Calculated properties

We ran r²SCAN+U+rVV10 on Rb3FeCl5 [I422] and found that its bulk modulus B is 17 GPa.
When La2CeYTi2O10 [Pm] is calculated with r2SCAN meta-GGA, the bulk modulus B is 121 GPa.
We ran r²SCAN+U on AlWO4 [Cmmm] and found that its bulk modulus B is 249 GPa.
We ran r2SCAN meta-GGA on PrVGe3 [P63/mmc] and found that its bulk modulus B is 93 GPa.
We ran r2SCAN meta-GGA on CaHfWO6 [P-31c] and found that its bulk modulus B is 111 GPa.
When NbVCP [P63mc] is calculated with r2SCAN meta-GGA, the bulk modulus B is 233 GPa.
When YMg2Au2Zn2 [R-3m] is calculated with r2SCAN meta-GGA, the bulk modulus B is 79 GPa.
When CaAg4Al [Cmmm] is calculated with r2SCAN meta-GGA, the bulk modulus B is 78 GPa.